Simulation summary

compound; space group; functional; magnetic moment per formula unit [μB]
cubic CsY3F10; Fm-3m, no. 225; r2SCAN; 0.00